[PBEsol] Co2NF (R3m): volume of the conventional unit cell (hexagonal axes, Z = 3) = 129.2 Å³
[PBEsol] tetragonal Sr2HfNiO6 (strontium hafnium nickel oxide) (P4/mmm, no. 123): cell volume = 123.6 Å³, number of atoms in the cell = 10
[MACE-MPA-0 (machine-learned potential)] rhombohedral TiMoCo3Al3 intermetallic (R-3m, no. 166): unit-cell volume (hexagonal axes) = 316.5 Å³, number of formula units Z = 3
[PET-OMAD-S (machine-learned potential)] tetragonal ordered Sc0.5Ga0.5N (P4/mmm, no. 123): volume of the unit cell = 41.75 Å³, number of atoms in the cell = 4, volume per atom = 10.44 Å³
[SevenNet-0 (machine-learned potential)] tetragonal ordered Hg0.2Mg0.8S (I-4, no. 82): unit cell volume = 477.5 Å³, number of atoms in the cell = 20
[PBEsol] tetragonal LaCo2B2 (lanthanum cobalt boride) (I4/mmm, no. 139): unit cell volume = 128.7 Å³, number of formula units Z = 2
[SevenNet-0 (machine-learned potential)] FeCoB2 (Pmn21): volume of the unit cell = 62.56 Å³, number of atoms in the cell = 8
[HISS] tetragonal TaTi2InB (tantalum titanium indium boride) (P4/mmm, no. 123): unit cell volume = 79.82 Å³, number of formula units Z = 1